Simulation summary

r2SCAN+rVV10 predicts that Mn2Fe6O11 (manganese iron oxide) [P1, no. 1] has a unit cell volume of 198.4 Å³ and a number of atoms in the cell of 19.
DFT-LDA predicts that intermetallic ZrAu2 [I4/mmm, no. 139] has a unit cell volume of 106.8 Å³, a number of formula units Z of 2 and a volume per atom of 17.80 Å³.
PET-OMAD-S (machine-learned potential) predicts that Cd4SSeTe2 [P3m1, no. 156] has a unit cell volume of 241.4 Å³ and a number of formula units Z of 1.
r2SCAN meta-GGA predicts that Ca4IrCu [C2/c] has a unit cell volume (Z = 4) of 669.4 Å³ and a volume per atom of 27.89 Å³.
DFT-LDA predicts that 2H-WTe2 [P6_3/mmc, no. 194] has a unit cell volume (Z = 2) of 144.3 Å³ and a volume per atom of 24.05 Å³.
DFT-LDA predicts that BaCaHf2O6 (barium calcium hafnium oxide) [Pm, no. 6] has a unit cell volume of 137.1 Å³ and a number of formula units Z of 1.
TM gives wurtzite AlN [P63mc] a unit cell volume (4 atoms) of 41.57 Å³.
PET-OMat-S+D3(BJ) (machine-learned potential) gives TlAlPAs [Pmm2, no. 25] a unit cell volume of 199.3 Å³ and a number of atoms in the cell of 8.
HSE06 hybrid DFT predicts that intermetallic NbAu2 [P6/mmm, no. 191] has a unit cell volume (3 atoms) of 51.16 Å³.
r2SCAN meta-GGA gives PbGeO4 [Pnc2, no. 30] a unit cell volume (12 atoms) of 137.0 Å³.
r2SCAN+U gives CoMn2O5 (cobalt manganese oxide) [P2_1, no. 4] a unit cell volume (Z = 8) of 659.2 Å³ and a volume per atom of 10.30 Å³.
r2SCANh gives CdBeS2 (cadmium beryllium sulfide) [Pna2_1, no. 33] a unit cell volume of 304.8 Å³, a number of atoms in the cell of 16 and a volume per atom of 19.05 Å³.